Computed values

lanthanum magnesium nickel arsenide (La2MgNi3As4) [P-4m2, No. 115] by DFT (r2SCAN) -> reflectance at 450 nm 44 %, reflectance at 550 nm 46 %, reflectance at 633 nm 45 %, reflectance at 650 nm 45 %
intermetallic ScAg2Al [P6_3/mmc, No. 194] by DFT (r2SCAN) -> reflectance at 450 nm 49 %, reflectance at 550 nm 51 %, reflectance at 633 nm 51 %, reflectance at 650 nm 50 %
ruthenium aluminum germanide (Ru2AlGe) [Pmma, No. 51] by DFT (r2SCAN) -> reflectance at 450 nm 45 %, reflectance at 550 nm 37 %, reflectance at 633 nm 29 %, reflectance at 650 nm 27 %
calcium palladium antimonide (Ca3Pd2Sb4) [C2/m, No. 12] by r2SCAN+rVV10 -> reflectance at 450 nm 44 %, reflectance at 550 nm 43 %, reflectance at 633 nm 50 %, reflectance at 650 nm 51 %
intermetallic BaPt3In4 [P4/mmm, No. 123] by DFT (r2SCAN) -> reflectance at 450 nm 50 %, reflectance at 550 nm 54 %, reflectance at 633 nm 59 %, reflectance at 650 nm 61 %
Hf2NbIr [P4/mmm] by DFT (r2SCAN) -> reflectance at 450 nm 46 %, reflectance at 550 nm 54 %, reflectance at 633 nm 62 %, reflectance at 650 nm 63 %
Mg2Rh6C [Fm-3m] by DFT (r2SCAN) -> reflectance at 450 nm 54 %, reflectance at 550 nm 55 %, reflectance at 633 nm 69 %, reflectance at 650 nm 71 %
AgSe3 [I4/mmm] by DFT (r2SCAN) -> reflectance at 450 nm 88 %, reflectance at 550 nm 92 %, reflectance at 633 nm 93 %, reflectance at 650 nm 93 %
SrNb4O6 [P4/mmm] by DFT (r2SCAN) -> reflectance at 450 nm 32 %, reflectance at 550 nm 41 %, reflectance at 633 nm 43 %, reflectance at 650 nm 42 %
intermetallic NbWCo [Fddd, No. 70] by DFT (r2SCAN) -> reflectance at 450 nm 57 %, reflectance at 550 nm 58 %, reflectance at 633 nm 59 %, reflectance at 650 nm 59 %
intermetallic Mg9ZnIn2 [P4/mmm, No. 123] by DFT (r2SCAN) -> reflectance at 450 nm 84 %, reflectance at 550 nm 82 %, reflectance at 633 nm 87 %, reflectance at 650 nm 87 %
BaSrInSn [Amm2] by DFT (r2SCAN) -> reflectance at 450 nm 48 %, reflectance at 550 nm 45 %, reflectance at 633 nm 43 %, reflectance at 650 nm 42 %